Calculated properties

1. potassium hexafluoroiridate(V) (KIrF6) in R-3m, #166: Hartree-Fock (remark: another spin order may be lower) total magnetic moment per formula unit 2.0 μB